{"formula": "(110)-oriented tetragonal mercury indium selenide surface", "sg": "I-4, tetragonal", "xc": "r2SCAN+rVV10", "remark": "may be polar", "γ_surf [J/m²]": 0.59}